## GdRhTe (F-43m)
r2SCAN results
shear modulus: 46 GPa
E-modulus: 120 GPa

## CrO(PO4) (P4/n)
r2SCAN+U+rVV10 results
calculated E_g: 1.8 eV

## orthorhombic SmCsSiS4 (#19), Ba-for-Cs substitution, in the growth that favours it most
r2SCAN+rVV10 with HSE06 band edges results
remark: further charges may be stable
ΔE_f(q = +1) with the Fermi energy at the VBM: -1.69 eV

## Zr3Mn8In (P3m1)
r2SCAN results
⟨V_Bader⟩(Zr): 16.0 Å³
⟨V_Bader⟩(Mn): 16.1 Å³
⟨V_Bader⟩(In): 21.4 Å³